Computed values

According to r²SCAN, ordered Cd$_{0.5}$Mg$_{0.5}$S$_{0.75}$Te$_{0.25}$ (space group Pm) has a volume of the conventional unit cell of 211.2 Å³ and a number of atoms in the cell of 8.
According to r²SCAN, CaBe2N2 (space group I4/mcm) has a cell volume V of 424.8 Å³, a number of atoms in the cell of 40 and a volume per atom of 10.62 Å³.
According to GGA-PBEsol, RuIr$_{2}$ (space group P$\bar{3}$m1) has a cell volume V (3 atoms) of 41.44 Å³.
At the GGA-PBE level, zinc-blende ZrC (space group F-43m) shows a unit-cell volume of 131.9 Å³ and a number of formula units Z of 4.
According to r²SCAN, SrCdSn (space group P$\bar{6}$2m) has a cell volume (Z = 3) of 262.7 Å³ and a volume per atom of 29.19 Å³.
According to LDA, GaB$_{2}$P$_{3}$ (space group P3m1) has a cell volume V (12 atoms) of 168.1 Å³.
According to r²SCAN, Cu2HgSiS4 (space group Pmn21) has a cell volume of 307.6 Å³ and a number of formula units Z of 2.
At the r²SCAN level, GaAl$_{5}$As$_{4}$Sb$_{2}$ (space group Cm) shows a conventional cell volume (24 atoms) of 600.2 Å³.
According to HSE06+D3, HfZr$_{2}$Se$_{6}$ (space group P$\bar{3}$m1) has a cell volume (Z = 1) of 213.6 Å³.
According to B3LYP, NbSe$_{3}$ (space group P2$_{1}$/m) (remark: it relaxed far from the starting structure) has a unit cell volume (24 atoms) of 792.5 Å³.
According to r2SCAN+D3(BJ), C$_{10}$H$_{6}$F$_{2}$N$_{4}$ (space group P$\bar{1}$) (remark: doubtful: the cell isn't fully relaxed) has a unit cell volume of 443.1 Å³ and a number of atoms in the cell of 44.
At the r²SCAN level, MoRu$_{3}$ (space group P$\bar{6}$m2) shows a cell volume (Z = 1) of 56.08 Å³ and a volume per atom of 14.02 Å³.